Simulation summary

At the r²SCAN+rVV10 level, C10H13O11Pr (P-1) shows an electron effective mass parallel to the layers of 3.1 m_0, an electron effective mass m$_n$* (density of states) of 2.8 m_0, a N$_c$ at 300 K of 1.2e+20 per cm³, a spacing of the two lowest CBs of 0.28 eV, a hole effective mass m$_p$* of 14 m_0 and an effective mass of holes within the layers of 10 m_0. At the r²SCAN+rVV10 level, C14H22Cd2N6O12 (P-1) shows an electron effective mass parallel to the layers of 23 m_0, an electron effective mass m$_n$* (density of states) of 13 m_0, a N$_c$ at 300 K of 1.1e+21 per cm³, a spacing of the two lowest CBs of 0.02 eV, a hole effective mass m$_p$* of 21 m_0 and an effective mass of holes within the layers of 21 m_0.